Calculated properties

## (110) AlRh₂Ta surface (space group P4/mmm, tetragonal), film thickness 6.1 Å
DFT-r2SCAN results
remark: doubtful
density of states within about 0.2 eV of the Fermi level: 0.616 states/eV per atom

## ScHfIrPd (space group F-43m), (110) surface, 6.9 Å film
HISS+SOC results
density of states within about 0.2 eV of the Fermi level: 0.575 states/eV per atom

## Ti4SnSiC2 (space group P-6m2), +1% uniaxial strain along [11-20]
DFT (LDA) results
density of states within about 0.2 eV of the Fermi level: 0.416 states/eV per atom

## Ni₂RhSn (space group P4/mmm, tetragonal)
r2SCAN+rVV10 results
density of states within about 0.2 eV of the Fermi level: 0.570 states/eV per atom
mean Fermi velocity: 3.039 10⁵ m/s
spin polarisation near the Fermi level: -33.82 %
largest spin moment on one atom: 0.487 μB